Compound & Symmetry & Theory & Remark & Bulk over shear modulus & Longitudinal sound speed [km/s] & Transverse sound speed [km/s] & Mean sound speed [km/s] & Debye temperature [K] & Minimum lattice thermal conductivity [W/(m K)] \\
\hline
Ruddlesden-Popper Mn$_3$Ca$_4$O$_{10}$ & - & r2SCAN+U & - & 1.83 & 8.26 & 4.65 & 5.17 & 695 & 2.0 \\
Sc3PtAuIn3 & P-6 & r2SCAN & metallic, and in good metals electrons carry most of the heat & 2.04 & 4.23 & 2.30 & 2.57 & 278 & 0.65 \\
CrLa$_6$Ge$_2$Se$_{14}$ & #1 & r2SCAN+rVV10 & - & 1.98 & 4.04 & 2.22 & 2.47 & 247 & 0.53 \\
Ga3AlP4 & P-43m & r2SCAN & - & 1.58 & 6.66 & 3.91 & 4.33 & 472 & 1.1 \\